DFT results

Within r2SCAN, RhCaSr3O6 (R-3c) is found to have a conduction-band effective mass parallel to the ab plane of 5.7 m₀ and a me* along c of 7.2 m₀.
Within r2SCAN, CaSr2SbO6 (P21/c) is found to have an atomic volume of 14.3 Å3/atom.
Within r2SCAN, the (101) face of Cr2YSi2 (I4/mmm) (top layer a half-occupied layer of Y, then Cr) is found to have an average surface stress (fxx + fyy)/2 (positive in tension) of 0.0 N/m.
Within PBEsol, In3Nb5 (Cmmm) (in the unit cell of Hf5In3) is found to have a calculated band-gap energy of 0.00 eV.
TiZr6As2 (P-62m) was studied in r2SCAN, where its modulus of rigidity equals 55.9 GPa, its E equals 144 GPa, its ν equals 0.29, its density equals 6.71 g/cc, its B equals 111 GPa and its elastic anisotropy (universal index) equals 0.61.
Within r2SCAN, tin-119 Mössbauer spectra of SnRh3H (Pm-3m) is found to have an isomer shift (IS) at the Sn site relative to CaSnO3 or SnO2 of 1.43 mm/s and a Mössbauer quadrupole splitting of tin of 0.00 mm/s.
tellurium tetrafluoride (P212121) was studied in HSE06, where its calculated minimum direct band gap equals 5.88 eV, its calculated energy gap including spin-orbit interaction equals 5.70 eV and its calculated minimum direct band gap with spin-orbit coupling equals 5.70 eV.
Within r²SCAN+rVV10 with HSE06 band edges, Cr_Ge in delta-germanium disulfide (remark: further charges may be stable) is found to have an unpaired electron number in the q = +1 state of 1, an unpaired electron number in the q = 0 state of 2, an unpaired electron number in the q = -1 state of 3 and an unpaired electron number in the q = -2 state of 4.